When Nb2IrB2 (space group P4/mnc) is calculated with PBE, the total spin moment is 0.00 μB per formula unit.

We ran r2SCAN+rVV10 on In₂(C₂O₄)(SeO₃)₂·4H₂O (space group P1̄) and found that its total spin moment is 0.00 μB per formula unit.

When NaAcRe₂O₆ (space group Pmma) is calculated with r2SCAN, the total spin moment is 0.00 μB per formula unit.

When Fe2Pt3Pd3 (space group P4mm) is calculated with TPSS (remark: another spin order may be lower), the total spin moment is 8.59 μB per formula unit.